{"formula": "orthorhombic Sr2CaSb2", "sg": "Ibam, no. 72", "xc": "r2SCAN+rVV10", "total spin moment [μB per formula unit]": 0.00}